Calculated properties

crystal & space group & system & method & result \\
\hline
F4 Mn1 O2 & P-1, triclinic & - & HSE06 & calculated electronic band gap 0.0 eV \\
ordered Ba0.5Sr0.5InSn & P63/mmc, hexagonal & - & r2SCAN & magnitude of e²qQ/h at the Sr site 11.2 MHz; highest pure quadrupole resonance frequency of strontium 1.87 MHz; principal EFG component Vzz at the In site 6.01 ×10²¹ V/m²; In quadrupolar asymmetry parameter ηQ 0.00; magnitude of e²qQ/h at the In site 112 MHz; highest pure quadrupole resonance frequency of indium 18.7 MHz \\
GaS (gallium sulfide) & P-6m2, hexagonal & vacant sulfur site, site 2g at 0 0 0.35 & r²SCAN+rVV10 with HSE06 band edges & emission FWHM at 300 K for hole capture in charge state -1 0.35 eV \\
W2Al intermetallic & I4/mcm, tetragonal & on the lattice of Nb2Al & PBEsol & DOS within ~0.2 eV of EF 0.687 states/eV per atom; Drude plasma energy ħω_p averaged over directions 3.651 eV; bare in-plane plasma frequency ωp,ab 3.138 eV; free-carrier plasma energy in the c direction 4.506 eV; orientationally averaged ρλ figure of merit 14.65 10⁻¹⁶ Ω m²; ρ0λ within the basal plane 19.15 10⁻¹⁶ Ω m² \\
ordered Ba0.5Sr0.5Mg & P4/mmm, tetragonal & - & r2SCAN & Ba 5d projected DOS at the Fermi level (states/eV per Ba atom) 1.39; Sr 4d projected DOS at the Fermi level (states/eV per Sr atom) 0.92 \\
Cu10 S13 Te4 & Cm, monoclinic & antimony substitutional on tellurium, site 2a at 0.21 0 0.53 & r²SCAN with HSE06 band edges & ε(0/-1) − Ev 0.07 eV; Ec − ε(0/-1) 1.18 eV \\
V12PtAl3 intermetallic & Pmmm, orthorhombic & - & r2SCAN & magnetic moment 0.0 μB per atom \\
CaCr2S4 (calcium chromium sulfide) & P2/m, monoclinic & spins up-up-down & AM05 & magnetic moment 0.3 μB per atom \\